Simulation summary

crystal, space group, case, method, result
TiZrSe₄, #10, "sodium substituting for zirconium, sublattice concentration 1/4", r2SCAN meta-GGA, DOS within ~0.4 eV of EF 0.248 states/eV per atom
YMg₅, #65, -, WC, DOS within ~0.4 eV of EF 0.628 states/eV per atom
PbSn₂Ba₆Ge₃, #5, -, DFT-LDA, DOS within ~0.4 eV of EF 0.477 states/eV per atom
Cu₂NiCo₅, #25, "ruthenium substituting for cobalt (next to 8 Co and 4 Cu), sublattice concentration 1/20", r2SCAN meta-GGA, DOS within ~0.4 eV of EF 0.821 states/eV per atom; spin polarisation of the electronic states near the Fermi level -63.78 %; maximum spin magnetic moment on a single atom 1.978 μ_B
TaTi₂ZrGe₂, #99, "neutral vacant tantalum site, simulation box of 24 atoms", HSE06 hybrid DFT, DOS within ~0.4 eV of EF 0.591 states/eV per atom
NbRu2Al, Fm-3m, "Sb substituting for Ru, 25% Sb", SCAN, DOS within ~0.4 eV of EF 0.421 states/eV per atom
Sc3SnO2, P63/mmc, on the lattice of Sc3SnN2, DFT (PBEsol), DOS within ~0.4 eV of EF 0.504 states/eV per atom; Hill shear modulus 75.00 GPa; Young's modulus (Voigt–Reuss–Hill average) 186.1 GPa; second-order elastic constant C11 215.6 GPa; second-order elastic constant C12 61.39 GPa; second-order elastic constant C13 79.46 GPa
NbW3CN3, P-6m2, "Sb substituting for W, 1 in 9", HSE06 hybrid DFT, DOS within ~0.4 eV of EF 0.245 states/eV per atom
Al₂LaSi₂, #139, "neutral vacant aluminum site, simulation box of 45 atoms", DFT (PBEsol), DOS within ~0.4 eV of EF 0.486 states/eV per atom
LaSc2NO2, P-3m1, -, HSE06 hybrid DFT, DOS within ~0.4 eV of EF 0.172 states/eV per atom
Ru₅Nb₃B₂, #127, -, HSE06 hybrid DFT, DOS within ~0.4 eV of EF 0.147 states/eV per atom
AuRh₂La₂, #127, "neutral vacant gold site, simulation box of 30 atoms", HSE06 hybrid DFT, DOS within ~0.4 eV of EF 0.459 states/eV per atom